{"formula": "tetragonal Cu2FeZn", "sg": "P4/mmm", "xc": "r2SCAN", "remark": "doubtful: the run may have ended in a false, metastable or unconverged electronic or spin state", "magnetic moment [μB per formula unit]": 0.00}
{"formula": "MgSi3C2N2", "sg": "Pmn21", "xc": "r2SCAN", "total magnetic moment [μB/formula unit]": 0.00}
{"formula": "Hf2Zr4Ru5Pt2", "sg": "I4/mmm", "xc": "r2SCAN", "total magnetic moment [μB/formula unit]": 0.00}
{"formula": "cubic Fe4ReTi", "sg": "F-43m", "xc": "vdW-DF2", "remark": "another spin order may be lower", "total spin moment per formula unit [μB]": 5.20}
{"formula": "trigonal AsBrV", "sg": "P3m1", "xc": "PBE+D3(BJ)", "remark": "another spin order may be lower", "total spin moment [μB/formula unit]": 0.77}
{"formula": "CrAu5", "sg": "C2/m", "xc": "HISS", "remark": "not the ground state", "magnetic moment [μB/formula unit]": 4.64}
{"formula": "monoclinic KNaO6Ru2", "sg": "C2/c", "xc": "HISS", "remark": "not the ground state", "total spin moment [μB/formula unit]": 2.0}
{"formula": "B1 NZr", "xc": "r2SCAN+rVV10", "magnetic moment [μB per formula unit]": 0.00}
{"formula": "rhombohedral N26Sc21Zr6", "sg": "R-3m", "xc": "r2SCAN", "magnetic moment [μB/formula unit]": 0.00}
{"formula": "monoclinic ZrO2", "sg": "P21/c", "xc": "r2SCAN+U", "magnetic moment per formula unit [μB]": 0.00}
{"formula": "cubic PS3Sc3", "sg": "Pm-3m", "xc": "r2SCAN+rVV10", "net moment m per formula unit [μ_B]": 0.00}
{"formula": "tetragonal I6Rb2Tc", "sg": "I4/m", "xc": "r2SCAN+rVV10", "net moment per formula unit [μB]": 0.00}
{"formula": "tetragonal CrIr6W", "sg": "P4/mmm", "xc": "r2SCAN", "total spin moment [μB/formula unit]": 2.12}
{"formula": "hexagonal NiPbPt2Sb2", "sg": "P63/mmc", "xc": "r2SCAN", "magnetic moment [μB per formula unit]": 0.00}
{"formula": "chalcopyrite ZnGeAs2", "sg": "I-42d", "xc": "r2SCAN", "magnetic moment [μB/formula unit]": 0.00}
{"formula": "cubic Au2CdTi", "sg": "Fm-3m", "xc": "PBEsol", "total spin moment per formula unit [μB]": 0.00}
{"formula": "PuV3O9", "sg": "C2/c", "xc": "r2SCAN+U", "magnetic moment [μB/formula unit]": 5.00}
{"formula": "orthorhombic I3RuTl", "sg": "Pnma", "xc": "r2SCAN+rVV10", "magnetic moment per formula unit [μB]": 0.00}
{"formula": "KNbS2", "sg": "P63/mmc", "xc": "r2SCANh", "magnetic moment [μB per formula unit]": 0.00}
{"formula": "RbAg2SbS4", "sg": "P3221", "xc": "r2SCAN", "magnetic moment [μB per formula unit]": 0.00}
{"formula": "Y2Rh3Ga", "sg": "R-3m", "xc": "r2SCAN+rVV10", "magnetic moment [μB/formula unit]": 0.00}
{"formula": "orthorhombic CoFePd2", "sg": "Pmmm", "xc": "LDA", "remark": "another spin order may be lower", "net moment [μB/formula unit]": 5.50}
{"formula": "cubic O6SrTiW", "sg": "F-43m", "xc": "r2SCAN", "total magnetic moment [μB per formula unit]": 0.00}
{"formula": "BaS8", "sg": "C2/c", "xc": "r2SCAN", "total spin moment [μB/formula unit]": 0.00}
{"formula": "triclinic Br2PdSe", "sg": "P-1", "xc": "r2SCAN+rVV10", "M_tot [μB per formula unit]": 0.00}
{"formula": "orthorhombic NiPtS2", "sg": "Pmmm", "xc": "r2SCAN+rVV10", "magnetic moment [μB/formula unit]": 0.00}
{"formula": "anti-CdI2-type OTi2", "xc": "r2SCAN+rVV10", "net magnetic moment [μB/formula unit]": 0.00}
{"formula": "pyrochlore O7Ti2Y2", "xc": "r2SCAN+U", "total spin moment per formula unit [μB]": 0.00}
{"formula": "full-Heusler Rh2SnTi", "xc": "PBE", "magnetic moment per formula unit [μB]": 0.00}
{"formula": "YMn3Co3P4", "sg": "P-6m2", "xc": "PBE", "net moment [μB/formula unit]": 0.00}
{"formula": "Li2O", "sg": "Fm-3m", "xc": "r2SCAN+rVV10", "magnetic moment [μB/formula unit]": 0.00}
{"formula": "rhombohedral Li3Mo6N8", "sg": "R-3m", "xc": "PBEsol", "total magnetic moment per formula unit [μB]": 0.00}